First-principles data

With r2SCAN+U, we obtain for CdNiGe2O6 [C2/c] an electric field gradient (EFG) Vzz at germanium nuclei of -10.5 ×10²¹ V/m², an EFG asymmetry parameter η at the Ge site of 0.41, a size of the Ge NMR quadrupolar coupling CQ of 49.5 MHz and a maximum germanium nuclear quadrupole resonance (NQR) frequency of 8.14 MHz. Calculations on NiAsP [Pmn21] with r2SCAN meta-GGA yield an electric field gradient (EFG) Vzz at nickel nuclei of 0.92 ×10²¹ V/m², an EFG asymmetry parameter η at the Ni site of 0.02, a size of the Ni NMR quadrupolar coupling CQ of 3.61 MHz, a maximum nickel nuclear quadrupole resonance (NQR) frequency of 1.81 MHz, an electric field gradient (EFG) Vzz at arsenic nuclei of 5.59 ×10²¹ V/m² and an EFG asymmetry parameter η at the As site of 0.04.